First-principles data

With r²SCAN, we obtain for tetragonal VCo3Si6 (P-4c2, No. 116) a net moment per formula unit of 0.00 μB.
With r²SCAN, we obtain for trigonal AlSiP (P3m1, No. 156) a net moment per formula unit of 0.00 μB.
Calculations on tetragonal NaPVO4 (I-4, No. 82) with GGA-PBEsol (remark: another spin order may be lower) yield a net moment per formula unit of 3.00 μB.
Calculations on triclinic BaGa2GeS6 (P1, No. 1) with r²SCAN+rVV10 yield a net moment per formula unit of 0.00 μB.
Calculations on orthorhombic Tl3ZrF7 (Fmm2, No. 42) with PBE0 yield a net moment per formula unit of 0.00 μB.
Calculations on orthorhombic V2WO6 (Pbcn, No. 60) with r²SCAN+U yield a net moment per formula unit of 0.00 μB.
With GGA-PBE, we obtain for tetragonal ZrSF (P4/nmm, No. 129) a net moment per formula unit of 0.4 μB.
Calculations on Al3Pu(BO3)4 (C2) with r²SCAN yield a net moment per formula unit of 5.0 μB.